Simulation summary

compound, symmetry, system, method, remark, result
orthorhombic ordered Sc0.25Al0.75N, Amm2, C2-type ordering, TASK, -, median optical transition energy E_med 8.944 eV
hexagonal Ca2Cu2PAs, P-6m2, -, DFT (r2SCAN), -, median optical transition energy E_med 3.039 eV
orthorhombic BeCu2GeS4, Ama2, -, DFT-PBEsol, doubtful: it relaxed to a cell whose proportions differ from the given one's by over 8%, median optical transition energy E_med 4.439 eV; energy difference ΔE with respect to the I-4 ordered configuration 29.98 meV atom⁻¹; directionally averaged hole effective mass (harmonic mean) 0.392 m₀
MgZn3Se2Te2, Cmm2, -, HSE06+BSE, -, median optical transition energy E_med 4.811 eV
tetragonal Ba2AuInO4, P4/mmm, -, DFT (r2SCAN), -, median optical transition energy E_med 7.210 eV
epsilon-MoO3, -, "biaxially strained by -1.5% in the (001) plane, cell otherwise fixed", r2SCAN+rVV10, -, median optical transition energy E_med 5.874 eV; energy relative to the unstrained structure 6.047 meV atom⁻¹; average in-plane stress (σxx + σyy)/2 (tensile > 0) -5.008 GPa
tetragonal ZrGeO4, I41/a, -, LAK, -, median optical transition energy E_med 9.094 eV
orthorhombic SnAlF5, Immm, -, HSE06+BSE, -, median optical transition energy E_med 6.997 eV
monoclinic Sn4Hg2Se2STe3, Pm, -, GW (G₀W₀@r2SCAN), -, median optical transition energy E_med 2.538 eV
monoclinic CsTaN2O8, C2/m, -, DFT (r2SCAN), -, median optical transition energy E_med 8.224 eV
4H-SnS2, P63mc, pressure: 6 GPa, r2SCAN+D3(BJ), -, median optical transition energy E_med 5.729 eV
Mg4SSe2Te, Fmm2, -, evGW@r2SCAN, -, median optical transition energy E_med 7.844 eV